Simulation summary

Rb₂PtI₂Cl₄ [No. 139] by r2SCAN+rVV10 shifted to the HSE06 gap → zero-frequency electronic refractive index 2.21, optical dielectric constant 4.90, index of refraction at 589 nm 2.62, long-wavelength Δn 0.422, Δn(589 nm) 0.977, direct absorption edge (α = 1 μm⁻¹) 2.02 eV
AgBiOSe [P4/nmm] by ensemble Monte Carlo (on r2SCAN's valleys corrected by HSE06) → average electron transit velocity for the first 50 nm traveled in a 100 kV/cm field 1.63 10⁷ cm/s, electron drift velocity vd at E = 100 kV/cm 1.44 10⁷ cm/s
AgAlS₂ [No. 156] by DFT (r2SCAN) → modulus of rigidity 33.1 GPa, Young's modulus of elasticity 87.7 GPa, Poisson's ratio (μ) 0.33, density 4.50 g/cm3, bulk modulus B 83.4 GPa, universal anisotropy index A^U 1.1 [experiment: AgAlS2 (chalcopyrite, I-42d): density 3.94 g/cm³]
Cs₂CdH₂Br₆ [No. 12] by hybrid DFT (HSE06) → theoretical band-gap energy 3.82 eV